Simulation summary

When NiTa4Te4 (space group Pbam) is calculated with r2SCAN+rVV10, the conventional cell volume (36 atoms) is 925.2 Å³.
When Mo3Te4 (space group #148) is calculated with r2SCAN+rVV10, the unit cell volume (hexagonal axes, 42 atoms) is 1075 Å³.
When Pd3LaB (space group #221) is calculated with DFT-r2SCAN, the unit cell volume (5 atoms) is 84.71 Å³.
When Al5P4As (space group #82) is calculated with PET-OMat-S (machine-learned potential), the volume of the unit cell (20 atoms) is 427.5 Å³.
We ran DFT-PBE on CoRuSi2 (space group #123) and found that its volume of the unit cell is 46.94 Å³ and its number of atoms in the cell is 4.
When TiSiO4 (space group I-4) is calculated with MS-B86bl, the cell volume is 250.0 Å³ and the number of formula units Z is 2.
When NiFeSe4 (space group #14) is calculated with DFT-PBEsol, the unit-cell volume is 191.9 Å³ and the number of formula units Z is 2.
When Ti3NbC2N2 (space group R-3m) is calculated with DFT-PBEsol, the conventional cell volume (hexagonal axes) is 237.7 Å³ and the number of formula units Z is 3.
We ran DFT-PBEsol on Hf3SiO8 (space group P-43m) and found that its volume of the conventional unit cell (Z = 1) is 122.7 Å³.
We ran DFT-r2SCAN on VTi5Ca6N12 (space group #25) and found that its cell volume (Z = 1) is 316.8 Å³.
When Ba3U2O19As4 (space group #15) is calculated with DFT-r2SCAN, the unit-cell volume is 1774 Å³ and the number of atoms in the cell is 112.
When Ga2Pt2CaBa (space group #164) is calculated with DFT-r2SCAN, the volume of the conventional unit cell is 140.9 Å³ and the number of formula units Z is 1.
We ran PET-OMAD-S (machine-learned potential) on NbAs (space group #109) and found that its cell volume (Z = 4) is 137.6 Å³.
When HfGeO4 (space group #115) is calculated with DFT-PBE, the conventional cell volume (6 atoms) is 65.34 Å³.
We ran DFT-HSE06 on InZnLiN2 (space group #24) and found that its unit cell volume is 239.8 Å³ and its number of atoms in the cell is 20.
We ran DFT-r2SCAN on MoTaTi (space group #12) and found that its unit cell volume is 201.2 Å³ and its number of formula units Z is 4.
We ran vdW-DF2 on orthorhombic W3Al2O12 and found that its cell volume V (68 atoms) is 1110 Å³.
When Sn3Lu5 (space group #193) is calculated with vdW-DF-cx, the unit cell volume is 407.7 Å³, the number of atoms in the cell is 16 and the volume per atom is 25.48 Å³.
When AlGaCu2O4 (space group #164) is calculated with DFT-PBEsol, the volume of the unit cell is 83.46 Å³, the number of formula units Z is 1 and the volume per atom is 10.43 Å³.
When Ba3GeAlSn2 (space group Imm2) is calculated with BEEF-vdW, the unit-cell volume is 501.4 Å³ and the number of formula units Z is 2.
We ran DFT-PBEsol on Al3BAs4 (space group #25) and found that its unit cell volume is 163.1 Å³ and its number of formula units Z is 1.
When NiPtHfSi2 (space group #119) is calculated with rVV10, the volume of the unit cell is 151.7 Å³ and the number of formula units Z is 2.
When Ti2TaPd3Ge3 (space group Amm2) is calculated with DFT-PBEsol, the unit-cell volume (18 atoms) is 276.0 Å³ and the volume per atom is 15.33 Å³.
We ran r2SCAN+rVV10 on ZnErCsTe3 (space group #63) and found that its volume of the unit cell (Z = 4) is 845.0 Å³ and its volume per atom is 35.21 Å³.